Compound	Symmetry	Case	Method	Longest center-to-vertex distance in the Ir coordination polyhedron [Å]	out-of-plane strain ε_⊥ for the (001) orientation [%]
W4Ir2PtAg	Pmm2, #25	biaxially strained by -0.5% in the (001) plane	DFT-r2SCAN	2.866	0.373